{"formula": "Rh₄CuAl₅", "sg": "P4/mmm", "case": "-2.4% biaxial strain in the (001) plane", "xc": "r²SCAN", "energy relative to the unstrained cell [meV/atom]": 16.87, "mean in-plane stress, positive in tension [GPa]": -8.486}
{"formula": "CdMgSTe", "sg": "Pmm2", "case": "-1.5% biaxial strain in the (100) plane", "xc": "LDA", "energy relative to the unstrained cell [meV/atom]": 3.082, "mean in-plane stress, positive in tension [GPa]": -1.131}